First-principles data

crystal; symmetry; measured; theory; remark; energy of formation [eV per atom]
Fe₃VO₆; P1̄, No. 2; -; DFT (PBEsol); -; -1.56
Cs₂FeCl₄; Pnma, No. 62; -; r²SCAN+rVV10; -; -1.88
Cs₂NaNbF₆; Fm3̄m, No. 225; -; DFT (r2SCAN); -; -3.07
KBaI₃; R3c, No. 161; -; r²SCAN+rVV10; -; -1.86
Cu3Al2RhO6; C2/m; -; AM05; doubtful: it includes the strain energy of another functional's geometry; -1.57
LiAl; Pm-3m; LiAl (Fd-3m): formation enthalpy = -13 kcal/mol (298 K); DFT (r2SCAN); -; -0.09
Yb₄Sb₂O; I4/mmm, No. 139; -; DFT (r2SCAN); -; -1.80
NbMo2; P-3m1; -; PET-OMAD-S (machine-learned potential); -; -0.07
LaGa₂Sn₂; P4/nmm, No. 129; -; DFT (PBE); -; -0.27
NaAu₂Al; P6₃/mmc, No. 194; -; r²SCAN+rVV10; -; -0.31
ThPa3Co4Sn4; R3m; -; DFT (r2SCAN); -; -0.40
Rb₂PtI₄; P4/mmm, No. 123; -; r²SCAN+rVV10; -; -1.03